We ran DFT-r2SCAN on La₂ScInO₆ (#14) (for T = 300 K) and found that its frequency below which phonons contribute 50% of κL is 50 cm^-1 and its frequency below which phonons contribute 90% of κL is 154 cm^-1.
When Au₅In₄ (#12) is calculated with DFT-r2SCAN, the Au 5d electron count per atom (filled states) is 9.7, the occupied Au 5d band centre relative to EF is -4.58 eV, the In 5s electron count per atom (filled states) is 1.2, the occupied In 5s band centre relative to EF is -5.58 eV, the In 5p electron count per atom (filled states) is 2.1 and the occupied In 5p band centre relative to EF is -4.15 eV.